We ran PET-OMAD-S (machine-learned potential) on SrZrAg2Zn2 [P-3m1] and found that its cell volume is 127.6 Å³, its number of formula units Z is 1 and its volume per atom is 21.27 Å³.
When CsAuBr2I [I4/mmm] is calculated with PBEsol+D3(BJ), the volume of the unit cell is 660.4 Å³ and the number of formula units Z is 4.